## amorphous Se0.47Te0.3Ge0.23
r2SCAN with HSE06's shift results
remark: a learned potential made the glass
refractive index at 1550 nm: 2.910